Computed values

L10 FePt [P4/mmm] | GGA-PBEsol | volume of the conventional unit cell: 26.78 Å³ | number of formula units Z: 1
Cd3HgZnSe5 [Cm] | GGA-PBEsol | volume of the conventional unit cell: 1079 Å³ | number of formula units Z: 4
Ag5SbTe4 [Cmc2_1] | r2SCAN+rVV10 | volume of the conventional unit cell: 1074 Å³ | number of formula units Z: 4 | volume per atom: 26.84 Å³
Hf4ZrTe2S8 [P3m1] | r²SCAN | volume of the conventional unit cell (15 atoms): 379.1 Å³ | volume per atom: 25.27 Å³